Simulation summary

compound, space group, functional, result
C24H12Cl4O8S8, C2/m, r2SCAN+rVV10, cell volume V (112 atoms) 1408 Å³
2H-MoTe2, No. 194, LDA, volume of the unit cell 146.5 Å³; number of formula units Z 2
Hf4TiN5, I4/mmm, PET-MAD-S 1.6 (machine-learned potential), unit cell volume 225.9 Å³; number of atoms in the cell 20
InSeBr, No. 156, PET-OMat-S+D3(BJ) (machine-learned potential), unit cell volume 84.14 Å³; number of formula units Z 1